When Tb₆CoTe₂ [Pmc2₁] is calculated with r2SCAN+rVV10, the total magnetic moment without the 4f contribution is 0.00 μB per formula unit.
When Y₅NS₅ [C2/m] is calculated with r²SCAN, the real part of the dielectric function at 633 nm is 0.83 and the imaginary part of the relative permittivity at 633 nm is 1.4.